formula; symmetry; functional; electronic heat capacity coefficient [mJ/(mol K²)]
V2MnSi6; C222, #21; PBEsol+DMFT; 20.439